compound	symmetry	system	theory	remark	result
spinel manganese gallate	-	-	PBEsol	not the ground state	formation energy per atom -1.81 eV atom⁻¹
Mn3NiIr4	Pmmm	-	r²SCAN	-	lightness in the CIE L*a*b* color space 84; CIELAB red-green coordinate a* -1; b* (CIELAB color) -3; C* 3
Mn2FeCr3O8	R-3m	temperature: 300	r2SCAN+U	-	four-phonon contribution to the total scattering rate of heat-carrying phonons at 300 K (BTE, r2SCAN+U) 5.2 %; phonon mean free path at 50% cumulative lattice thermal conductivity at 300 K (BTE, r2SCAN+U) 146.8 nm
CsIn2WF8	P-1	-	r2SCAN+U	-	net magnetization 0.00 μB per atom
ilmenite magnesium titanate	-	-	derived from a search for surface states (r2SCAN)	may differ on a face or cut of like energy	fraction of the bulk semilocal band gap retained at the surface 89 %
trigonal PtSe2 (0001) with a cubic ZrN (100) overlayer, fit 2	-	-	r2SCAN+rVV10	-	work of separation 1.49 J/m²; shortest interatomic distance across the interface 2.76 Å; work function of ZrN minus that of PtSe2 -2.82 eV
germanium monoxide	Pbcm	-	r2SCAN+rVV10	-	density of states effective mass of holes 3.0 m_0; effective density of states at the valence band edge at 300 K 1.3e+20 cm^-3; valence-band separation Ev1 − Ev2 0.43 eV
Sc6SiAs2S3	C2/m	-	r²SCAN	-	average imaginary part of the interband relative permittivity (800–2500 nm) 4.6